Q: What does r²SCAN+rVV10 give for MnCuCs<sub>2</sub>S<sub>4</sub> (space group Fddd, orthorhombic)?
A: The electron density of states mass is 1.3 m_e, the effective density of conduction states at 300 K is 3.6e+19 per cm³, the distance to the next conduction band of its spin is 0.00 eV, the distance to the conduction bottom of the other spin is 0.95 eV, the hole mass is 0.95 m_e and the hole density of states mass is 2.7 m_e.

Q: What does r²SCAN+rVV10 give for an Al<sub>2</sub>AuCuTe<sub>4</sub>(101) slab (space group I-4, tetragonal) (terminated by Cu over Te and, on the other side, terminated by Te over Al)?
A: The mean surface energy is 0.42 J/m² and the mean tensile surface stress averaged over directions is 0.3 N/m.

Task: estimate the r2SCAN meta-GGA result for the (110) surface of ScCuAu (space group I4mm) (ending in ScCuAu over ScCuAu).
Answer: work function 4.08 eV

Task: estimate the r2SCAN meta-GGA result for NiCo (space group R-3m, rhombohedral).
Answer: plasma frequency 6.96 eV, rms Fermi velocity 4.67 ×10⁵ m/s, resistivity times mean free path 6.22 ×10⁻¹⁶ Ω m², lowest plasma frequency 6.30 eV, highest plasma frequency 7.27 eV and resistivity times mean free path along best axis 5.48 ×10⁻¹⁶ Ω m²